{"compound": "CuAlCOCl4", "space_group": "P-1", "system": "electrons", "method": "HSE06 + SOC", "remark": "The electrons are so heavy that they may hop rather than move in bands, which the calculation assumes", "600 K Seebeck coefficient when doped to 1e+18 carriers per cubic centimeter [uV/K]": -818, "600 K Seebeck coefficient when doped to 1e+19 carriers per cubic centimeter [uV/K]": -619, "600 K Seebeck coefficient when doped to 1e+20 carriers per cubic centimeter [uV/K]": -421, "600 K Seebeck coefficient when doped to 1e+21 carriers per cubic centimeter [uV/K]": -222}
{"compound": "SbAs₃Se₆", "space_group": "P2₁/m", "system": "p-type carriers", "method": "r2SCAN + SOC", "remark": "The undoped crystal's own electrons and holes change the coefficient by 10 μV/K or more up to 10¹⁸ per cm³ at 600 K and up to 10¹⁹ at 900 K, and the second set's often at heavier doping and lower temperature too. Those values, of which some even have their sign reversed, hang on the gap, and on giving electrons and holes the same relaxation time. r2SCAN usually makes a gap too narrow. HSE06 gives these bands a gap of 0.91 eV", "600 K Seebeck coefficient when doped to 1e+18 carriers per cubic centimeter [uV/K]": 497, "600 K Seebeck coefficient when doped to 1e+19 carriers per cubic centimeter [uV/K]": 425, "600 K Seebeck coefficient when doped to 1e+20 carriers per cubic centimeter [uV/K]": 232, "600 K Seebeck coefficient when doped to 1e+21 carriers per cubic centimeter [uV/K]": 67}
{"compound": "half-Heusler TiNiSn", "space_group": "F-43m", "system": "holes", "method": "r2SCAN + SOC", "remark": "The undoped crystal's own electrons and holes change the coefficient by 10 μV/K or more up to 10¹⁹ per cm³ at 600 K and up to 10²⁰ at 900 K, and the second set's often at heavier doping and lower temperature too. Those values, of which some even have their sign reversed, hang on the gap, and on giving electrons and holes the same relaxation time. HSE06 gives these bands a gap of 0.60 eV", "600 K Seebeck coefficient when doped to 1e+18 carriers per cubic centimeter [uV/K]": 45, "600 K Seebeck coefficient when doped to 1e+19 carriers per cubic centimeter [uV/K]": 481, "600 K Seebeck coefficient when doped to 1e+20 carriers per cubic centimeter [uV/K]": 356, "600 K Seebeck coefficient when doped to 1e+21 carriers per cubic centimeter [uV/K]": 167}
{"compound": "beta-bismuth tantalate", "system": "CB electrons", "method": "r2SCAN + SOC", "600 K Seebeck coefficient when doped to 1e+18 carriers per cubic centimeter [uV/K]": -715, "600 K Seebeck coefficient when doped to 1e+19 carriers per cubic centimeter [uV/K]": -516, "600 K Seebeck coefficient when doped to 1e+20 carriers per cubic centimeter [uV/K]": -319, "600 K Seebeck coefficient when doped to 1e+21 carriers per cubic centimeter [uV/K]": -126}
{"compound": "Ag2SiS3", "space_group": "Cmc21", "system": "electrons", "method": "r2SCAN + SOC", "600 K Seebeck coefficient when doped to 1e+18 carriers per cubic centimeter [uV/K]": -411, "600 K Seebeck coefficient when doped to 1e+19 carriers per cubic centimeter [uV/K]": -221, "600 K Seebeck coefficient when doped to 1e+20 carriers per cubic centimeter [uV/K]": -76}
{"compound": "sodium trithiophosphate", "space_group": "Cmc2₁", "system": "CB electrons", "method": "r2SCAN + SOC", "600 K Seebeck coefficient when doped to 1e+18 carriers per cubic centimeter [uV/K]": -561, "600 K Seebeck coefficient when doped to 1e+19 carriers per cubic centimeter [uV/K]": -365, "600 K Seebeck coefficient when doped to 1e+20 carriers per cubic centimeter [uV/K]": -187, "600 K Seebeck coefficient when doped to 1e+21 carriers per cubic centimeter [uV/K]": -85}
{"compound": "SnCs₂As₂", "space_group": "Ibam", "system": "CB electrons", "method": "r2SCAN + SOC", "600 K Seebeck coefficient when doped to 1e+18 carriers per cubic centimeter [uV/K]": -738, "600 K Seebeck coefficient when doped to 1e+19 carriers per cubic centimeter [uV/K]": -540, "600 K Seebeck coefficient when doped to 1e+20 carriers per cubic centimeter [uV/K]": -342, "600 K Seebeck coefficient when doped to 1e+21 carriers per cubic centimeter [uV/K]": -145}
{"compound": "Sn₃Ti₂O₁₀", "space_group": "Cmm2", "system": "CB electrons", "method": "r2SCAN + SOC", "600 K Seebeck coefficient when doped to 1e+18 carriers per cubic centimeter [uV/K]": -628, "600 K Seebeck coefficient when doped to 1e+19 carriers per cubic centimeter [uV/K]": -430, "600 K Seebeck coefficient when doped to 1e+20 carriers per cubic centimeter [uV/K]": -236, "600 K Seebeck coefficient when doped to 1e+21 carriers per cubic centimeter [uV/K]": -83}
{"compound": "Sr8P5F", "space_group": "I-4", "system": "holes", "method": "HSE06 + SOC", "600 K Seebeck coefficient when doped to 1e+18 carriers per cubic centimeter [uV/K]": 631, "600 K Seebeck coefficient when doped to 1e+19 carriers per cubic centimeter [uV/K]": 433, "600 K Seebeck coefficient when doped to 1e+20 carriers per cubic centimeter [uV/K]": 241, "600 K Seebeck coefficient when doped to 1e+21 carriers per cubic centimeter [uV/K]": 79}
{"compound": "chalcopyrite CuBSe₂", "system": "p-type carriers", "method": "HSE06 + SOC", "600 K Seebeck coefficient when doped to 1e+18 carriers per cubic centimeter [uV/K]": 543, "600 K Seebeck coefficient when doped to 1e+19 carriers per cubic centimeter [uV/K]": 350, "600 K Seebeck coefficient when doped to 1e+20 carriers per cubic centimeter [uV/K]": 189, "600 K Seebeck coefficient when doped to 1e+21 carriers per cubic centimeter [uV/K]": 100}
{"compound": "Be₄Te₃Se", "space_group": "P-4m2", "system": "p-type carriers", "method": "r2SCAN + SOC", "600 K Seebeck coefficient when doped to 1e+18 carriers per cubic centimeter [uV/K]": 525, "600 K Seebeck coefficient when doped to 1e+19 carriers per cubic centimeter [uV/K]": 333, "600 K Seebeck coefficient when doped to 1e+20 carriers per cubic centimeter [uV/K]": 168, "600 K Seebeck coefficient when doped to 1e+21 carriers per cubic centimeter [uV/K]": 50}
{"compound": "SnAsO₄F", "space_group": "Pnma", "system": "p-type carriers", "method": "r2SCAN + SOC", "600 K Seebeck coefficient when doped to 1e+18 carriers per cubic centimeter [uV/K]": 779, "600 K Seebeck coefficient when doped to 1e+19 carriers per cubic centimeter [uV/K]": 581, "600 K Seebeck coefficient when doped to 1e+20 carriers per cubic centimeter [uV/K]": 383, "600 K Seebeck coefficient when doped to 1e+21 carriers per cubic centimeter [uV/K]": 189}
{"compound": "Ba₅Se₄S", "space_group": "Immm", "system": "CB electrons", "method": "r2SCAN + SOC", "600 K Seebeck coefficient when doped to 1e+18 carriers per cubic centimeter [uV/K]": -588, "600 K Seebeck coefficient when doped to 1e+19 carriers per cubic centimeter [uV/K]": -391, "600 K Seebeck coefficient when doped to 1e+20 carriers per cubic centimeter [uV/K]": -202, "600 K Seebeck coefficient when doped to 1e+21 carriers per cubic centimeter [uV/K]": -64}
{"compound": "Bi₂Sr₃BaO", "space_group": "I4mm", "system": "p-type carriers", "method": "HSE06 + SOC", "600 K Seebeck coefficient when doped to 1e+18 carriers per cubic centimeter [uV/K]": 457, "600 K Seebeck coefficient when doped to 1e+19 carriers per cubic centimeter [uV/K]": 262, "600 K Seebeck coefficient when doped to 1e+20 carriers per cubic centimeter [uV/K]": 92}
{"compound": "Ba5ZrN4F2", "space_group": "Amm2", "system": "electrons", "method": "HSE06 + SOC", "600 K Seebeck coefficient when doped to 1e+18 carriers per cubic centimeter [uV/K]": -519, "600 K Seebeck coefficient when doped to 1e+19 carriers per cubic centimeter [uV/K]": -323, "600 K Seebeck coefficient when doped to 1e+20 carriers per cubic centimeter [uV/K]": -145, "600 K Seebeck coefficient when doped to 1e+21 carriers per cubic centimeter [uV/K]": -42}
{"compound": "caesium zirconate", "space_group": "Cmcm", "system": "CB electrons", "method": "r2SCAN + SOC", "600 K Seebeck coefficient when doped to 1e+18 carriers per cubic centimeter [uV/K]": -610, "600 K Seebeck coefficient when doped to 1e+19 carriers per cubic centimeter [uV/K]": -413, "600 K Seebeck coefficient when doped to 1e+20 carriers per cubic centimeter [uV/K]": -225, "600 K Seebeck coefficient when doped to 1e+21 carriers per cubic centimeter [uV/K]": -77}